formula & symmetry & theory & volume of the conventional unit cell [Å³] & number of atoms in the cell \\
\hline
Sr6Te5Se & C2/m, #12 & r²SCAN & 878.5 & 24 \\